Simulation summary

crystal	space group	system	method	remark	formation energy with Fermi level at valence band top (charge +1) [eV]	formation energy with Fermi level at valence band top (charge 0) [eV]
rock salt PbSe	No. 225	lanthanum at the lead position (La_Pb), in the growth that favours it most	r2SCAN+rVV10 with HSE06 band edges	further charges may be stable	-0.50	0.22